Simulation summary

## Co$_2$Ni$_3$ (No. 12)
r²SCAN results
net magnetic moment: 5.92 μB per formula unit